First-principles data

PBEsol+SOC predicts that Ta₄TiCN₄ (P3m1) (remark: another spin order may be lower) has a magnetic moment per formula unit of 0.62 μB.
DFT-r2SCAN gives LiMgPtSn (F-43m) a magnetic moment per formula unit of 0.00 μB.